First-principles data

| crystal | symmetry | theory | strong-absorption onset (α = 10 μm⁻¹) [eV] | reflectance at 589 nm [%] | real refractive index (589 nm) | extinction coefficient at 589 nm | real refractive index (193 nm) | extinction coefficient at 193 nm |
|---|---|---|---|---|---|---|---|---|
| MgLa2ZrO6 | R-3 | M06-HF | 13.46 | 6.665 | 1.696 | 0.000 | 1.765 | 0.000 |
| AuCuBi2O2S2 | P-4m2 | GW (G0W0@r2SCAN) | 1.808 | 35.10 | 3.739 | 0.767 | 2.279 | 2.123 |